DFT results

an ErRh₃Si₂(101) slab (Imma) (terminated by Rh over 2 Si) was studied in DFT-r2SCAN, where its work function equals 4.6 eV. C12H9ClN2O2Ru (P-1) was studied in DFT-HSE06, where its theoretical least direct gap equals 3.54 eV and its theoretical band gap with spin-orbit coupling equals 3.46 eV. rock-salt TiC (Fm-3m) was studied in vdW-DF3-opt2, where its elastic constant C33 equals 546 GPa, its elastic constant C44 equals 172 GPa and its elastic constant C66 equals 172 GPa. As measured, TiC (Fm-3m) has a C44 of 178.8 GPa. the lithium calcium plutonium oxide LiCaPuO<sub>5</sub> (C2/c, #15) was studied in DFT-r2SCAN, where its hole mass (at 7° from the normal to the ab plane) equals 13 m_e and its hole mass (across that direction) equals 2.4 m_e. Within r2SCAN + spin-orbit coupling, the calcium indium nitride Ca<sub>2</sub>InN (Cmcm, #63) (remark: The undoped crystal's own electrons and holes change the coefficient by 10 μV/K or more up to 10²¹ per cm³ at 300 K, up to 10²¹ at 600 K and up to 10²¹ at 900 K, and the second set's often at heavier doping and lower temperature too. Those values hang on the overlap, and on giving electrons and holes the same relaxation time. r2SCAN can close a real gap. HSE06 gives these bands no gap) is found to have a undoped conductivity over relaxation time (300 K) of 140 ×10¹⁸ per Ω m s, a undoped conductivity over relaxation time (600 K) of 140 ×10¹⁸ per Ω m s and a undoped conductivity over relaxation time (900 K) of 140 ×10¹⁸ per Ω m s. Within r2SCAN+rVV10, the cesium aluminum thorium sulfide CsAlThS<sub>4</sub> (P2<sub>1</sub>/m, #11) is found to have a quadrupole coupling size (Al) of 4.73 MHz, a highest NQR line (Al) of 1.36 MHz, a field gradient Vzz (Th) of 33.1 ×10²¹ V/m², a field gradient's asymmetry (Th) of 0.74, a quadrupole coupling size (Th) of 2490 MHz and a highest NQR line (Th) of 687 MHz. Within DFT-r2SCAN, the titanium vanadium silicide Ti<sub>2</sub>VSi<sub>6</sub> (C222, #21) is found to have an electrons per atom (filled shells, Ti 3d) of 3.2, a band centre from the Fermi level (filled shells, Ti 3d) of -1.91 eV, an electrons per atom (filled shells, V 3d) of 4.2, a band centre from the Fermi level (filled shells, V 3d) of -1.80 eV, an electrons per atom (filled shells, Si 3p) of 2.8 and a band centre from the Fermi level (filled shells, Si 3p) of -4.11 eV. Within HSE03, the hafnium vanadium nickel silicide HfVNi<sub>4</sub>Si<sub>4</sub> (Cmmm, #65) is found to have a density of states within about 0.2 eV of the Fermi level of 0.328 states/eV per atom.